When CuNiBa₂As₂ in P6̄m2 is calculated with r²SCAN+rVV10, the volume of the unit cell (6 atoms) is 144.8 Å³ and the volume per atom is 24.13 Å³.
When Pt₂CuO₃ in Ama2 is calculated with DFT (r2SCAN), the volume of the unit cell is 292.1 Å³, the number of atoms in the cell is 24 and the volume per atom is 12.17 Å³.
We ran PET-OMAD-S (machine-learned potential) on Y₂Se₃ in C2/m and found that its volume of the unit cell (Z = 4) is 553.1 Å³.
When Mo₃Ta₄ in R3̄m is calculated with DFT (r2SCAN), the volume of the unit cell (hexagonal axes, 21 atoms) is 353.6 Å³ and the volume per atom is 16.84 Å³.